First-principles data

α-NaAlO2 in R-3m, No. 166; MS-B86bl; cell volume V (hexagonal axes): 116.9 Å³; number of formula units Z: 3; volume per atom: 9.739 Å³
SrCo2As2 in I4/mmm, No. 139; r2SCAN meta-GGA; cell volume V: 182.3 Å³; number of atoms in the cell: 10; volume per atom: 18.23 Å³
Ba5Ag in P4/mmm, No. 123; GGA-PBEsol; cell volume V (Z = 1): 292.9 Å³
In15GaN16 in P3m1, No. 156; r2SCAN+rVV10; cell volume V: 486.4 Å³; number of formula units Z: 1
Hf3Ti3NiSb2 in P-62m, No. 189; r2SCAN meta-GGA; cell volume V: 170.9 Å³; number of atoms in the cell: 9
Li18Cd11Sn9SbHS39 in P1, No. 1; r2SCAN meta-GGA; cell volume V (Z = 1): 1826 Å³
hexagonal Na3Sb; r2SCAN meta-GGA; cell volume V (Z = 2): 232.2 Å³
Zr4O5N2 in I4cm; r2SCAN meta-GGA; cell volume V (Z = 8): 1052 Å³